Formula	Space group	Method	Reflectance dip wavelength [nm]	Reflectance at the dip [%]
ThGe	Fm-3m	r2SCAN meta-GGA	570	40